{"compound": "YMgAlGe₂", "space_group": "P3m1", "method": "r²SCAN", "lightness in the CIE L*a*b* color space": 73, "a*": 2, "yellowness (b*)": -7, "C* value in CIELAB color space": 7}
{"compound": "Pd₆PtAu₅", "space_group": "Immm", "method": "r²SCAN", "lightness in the CIE L*a*b* color space": 82, "a*": 1, "yellowness (b*)": 6, "C* value in CIELAB color space": 6}
{"compound": "BaScSb", "space_group": "I4/mmm", "method": "r2SCAN+rVV10", "lightness in the CIE L*a*b* color space": 67, "a*": -3, "yellowness (b*)": 2, "C* value in CIELAB color space": 4}
{"compound": "Pd₇Al₂Si₂", "space_group": "Imm2", "method": "r²SCAN", "lightness in the CIE L*a*b* color space": 78, "a*": 0.00, "yellowness (b*)": 4, "C* value in CIELAB color space": 4}
{"compound": "La₂Ir₃Ge", "space_group": "R3̄m", "method": "r²SCAN", "lightness in the CIE L*a*b* color space": 78, "a*": 1, "yellowness (b*)": 2, "C* value in CIELAB color space": 2}
{"compound": "AgZn8Ga2", "space_group": "C2/m", "method": "r²SCAN", "lightness in the CIE L*a*b* color space": 92, "a*": 0.00, "yellowness (b*)": -1, "C* value in CIELAB color space": 1}
{"compound": "Ca4CuAg3", "space_group": "Pmm2", "method": "r²SCAN", "lightness in the CIE L*a*b* color space": 87, "a*": -1, "yellowness (b*)": 4, "C* value in CIELAB color space": 5}
{"compound": "MgRh₂Cu", "space_group": "P4/mmm", "method": "r²SCAN", "lightness in the CIE L*a*b* color space": 80, "a*": 3, "yellowness (b*)": 1, "C* value in CIELAB color space": 3}